Simulation summary

PBEsol gives tetragonal Y$_2$SbTe [P4/mmm, No. 123] a volume of the conventional unit cell of 113.3 Å³, a number of formula units Z of 1 and a volume per atom of 28.32 Å³.